[r2SCAN+rVV10 with HSE06 band edges] I5Rb3Tl2 (space group #12), Te-for-I substitution, 2c (0, 0, 0.5): emission bandwidth at 300 K for electron capture by a center of charge 0 = 0.38 eV
[DFT (r2SCAN)] RbLaSi(CN2)4 (space group I-4): volume = 16.6 Å³/atom
[DFT (PBEsol)] CTaZr3 (space group #221): lowest ω_opt(Γ) (< 0 if imaginary) = 121.9 cm⁻¹
[r2SCAN+U+rVV10] CsI3V (space group #194): square root of the c-axis mean-square displacement (MSD) of Cs at 298 K = 0.213 Å, Cs RMS displacement ⊥ c at 298 K = 0.186 Å, square root of the c-axis mean-square displacement (MSD) of V at 298 K = 0.152 Å, V RMS displacement ⊥ c at 298 K = 0.128 Å, square root of the c-axis mean-square displacement (MSD) of I at 298 K = 0.166 Å, I RMS displacement ⊥ c at 298 K = 0.150 Å
[r2SCAN+rVV10 shifted to the HSE06 gap] Cl9Mg2PuRb3 (space group #164): RI (long-wavelength limit) = 1.75, high-frequency dielectric constant = 3.05, optical constant n at 589 nm = 1.92, birefringence Δn at long wavelengths = 0.006, birefringence Δn at 589 nm = 0.082, E_onset (direct absorption, α = 1/μm) = 1.76 eV
[DFT (PBEsol)] BiO4Sc (space group #65), ε_biax = -0.5% in the (010) plane: threshold energy for strong absorption (10 per micrometer) = 2.253 eV, optical reflectivity at a wavelength of 589 nm = 21.09 %, optical constant n at 589 nm = 2.621, optical constant k at λ = 589 nm = 0.418, optical constant n at 193 nm = 2.218, optical constant k at λ = 193 nm = 1.420
[DFT (r2SCAN)] AcCs2O12U3 (space group #166): Curie point Tc = 24 K, magnetic transition temperature (MFA) = 40 K, Curie–Weiss θ = 40 K, magnon bandwidth = 327 meV
[r2SCAN+U] Li3Fe2(PO4)2F2 (space group P-1): distance to the convex hull = 29 meV per atom, density ρ = 3.38 g/cc
[DFT (r2SCAN)] AuBa2Ga4Ge3 (space group #115): theoretical band gap Eg = 0.00 eV
[DFT (r2SCAN)] La4Ni3Rh (space group #25): ρ × λ (worst axis) = 29.3 ×10⁻¹⁶ Ω m²
[PET-MAD-S 1.6+D3(BJ) (machine-learned potential)] Ca2PtSe (space group #166): lowest ω_opt(Γ) (< 0 if imaginary) = 86.33 cm⁻¹
[DFT (r2SCAN)] SrCa2Cu2Si2 (space group R-3m): Si-site Vzz = 2.19 ×10²¹ V/m², asymmetry parameter η of the Si EFG tensor = 0.00
[DFT (r2SCAN)] Ag3La2Y (space group #123): Im ε_inter at ħω = 3 eV = 7.2, Im ε_inter at ħω = 5 eV = 5.5
[HSE06 with spin–orbit coupling] double perovskite Ba2LiO6Re, holes: peak relaxation-time-normalized power factor at 300 K = 37 ×10¹⁰ W/(m K² s), peak relaxation-time-normalized power factor at 600 K = 59 ×10¹⁰ W/(m K² s), peak relaxation-time-normalized power factor at 900 K = 66 ×10¹⁰ W/(m K² s)
[DFT (r2SCAN)] Al2In2Y3 (space group #12): volume = 25.1 Å³/atom
[DFT (r2SCAN)] BO3Yb (space group #167): effective density of states at the valence band edge at 300 K = 2.6e+20 cm⁻³, valence-band separation Ev1 − Ev2 within the VBM spin channel = 0.08 eV, E_VBM − E_VBM(opposite spin) = 0.21 eV